First-principles data

With DFT (PBEsol), we obtain for Rh3AuZn2 [No. 123] a cell volume V of 83.31 Å³ and a number of formula units Z of 1.

With r2SCAN meta-GGA, we obtain for Ba2Cu3BiO6 [No. 123] a volume of the unit cell of 181.6 Å³, a number of atoms in the cell of 12 and a volume per atom of 15.13 Å³.

With PET-OMat-S (machine-learned potential), we obtain for Co3PdGeSi3 [No. 146] a unit cell volume (hexagonal axes) of 290.7 Å³ and a number of atoms in the cell of 24.

With r²SCAN+U, we obtain for K2AgCoF6 [P-1] a unit cell volume of 301.8 Å³, a number of formula units Z of 2 and a volume per atom of 15.09 Å³.

With HSE06 hybrid DFT, we obtain for Sr2AlGeAs [No. 11] a unit cell volume (10 atoms) of 297.9 Å³ and a volume per atom of 29.79 Å³.

Calculations on Sb2Se3 [R-3c] with r²SCAN+rVV10 yield a volume of the unit cell (hexagonal axes, 30 atoms) of 893.1 Å³.

Calculations on Li6SbAs [Amm2] with AM05 yield a cell volume (48 atoms) of 854.0 Å³.

Calculations on Nb2B [No. 63] with B3LYP yield a cell volume V (Z = 4) of 166.3 Å³.

With r2SCAN meta-GGA, we obtain for Mn2AlSiAs4 [No. 82] a cell volume V (16 atoms) of 367.8 Å³.

With r2SCAN meta-GGA, we obtain for Co2C [Pnnm] a conventional cell volume (Z = 2) of 54.06 Å³.

With r²SCAN+rVV10, we obtain for Sc2RhBr2 [No. 139] a unit-cell volume of 211.6 Å³ and a number of formula units Z of 2.

With PBE+D3(BJ), we obtain for In2NP [No. 187] a cell volume V (4 atoms) of 97.15 Å³.

With MACE-MPA-0 (machine-learned potential), we obtain for KBiRu2O6 [No. 123] a unit-cell volume of 126.3 Å³ and a number of atoms in the cell of 10.

Calculations on Al2V4O9 [No. 165] with r2SCAN meta-GGA yield a cell volume of 284.1 Å³ and a number of formula units Z of 2.

With DFT (PBE), we obtain for Sc3InN4 [No. 166] a unit cell volume (hexagonal axes) of 284.4 Å³ and a number of formula units Z of 3.

With MS-PBEl, we obtain for PtNiAl2 [No. 123] a unit-cell volume of 52.44 Å³ and a number of formula units Z of 1.

Calculations on Zr4C3N [No. 221] with r2SCAN meta-GGA yield a cell volume of 102.5 Å³ and a number of atoms in the cell of 8.

With DFT (PBEsol), we obtain for Li2Cd2Zn [No. 166] a volume of the unit cell (hexagonal axes, Z = 3) of 250.1 Å³.

With r2SCAN meta-GGA, we obtain for Ti2ZnN [P63/mmc] a volume of the unit cell (8 atoms) of 104.1 Å³.

With PET-OMat-S (machine-learned potential), we obtain for TaW3 [P4/mmm] a cell volume V (Z = 1) of 66.43 Å³ and a volume per atom of 16.61 Å³.

Calculations on In7N2P3As2 [Cm] with DFT (PBEsol) yield a unit cell volume of 636.3 Å³ and a number of atoms in the cell of 28.

With r2SCAN meta-GGA, we obtain for Mn6FeIr3 [No. 109] a cell volume V of 544.8 Å³ and a number of atoms in the cell of 40.

Calculations on In3AlSbAs3 [R3m] with HSE06 hybrid DFT yield a unit cell volume (hexagonal axes, 24 atoms) of 687.8 Å³ and a volume per atom of 28.66 Å³.

Calculations on Sr2C2S [No. 12] with r2SCAN meta-GGA yield a unit cell volume (20 atoms) of 453.8 Å³.